DFT results

Within r2SCAN+rVV10, C26H20B2F8N8Pd in P-1 is found to have a principal component of the electric field gradient at the boron site of -0.172 ×10²¹ V/m², a quadrupole asymmetry parameter for boron of 0.82, a magnitude of e²qQ/h at the B site of 0.169 MHz and a highest NQR transition frequency for B of 0.093 MHz.

Within TM, tetragonal SrMg₆Al₂ in P4/mmm (+1.5% biaxial strain in the (001) plane, other dimensions held) is found to have a strain energy per atom of 3.026 meV atom⁻¹ and a mean biaxial stress (tension positive) of 1.335 GPa.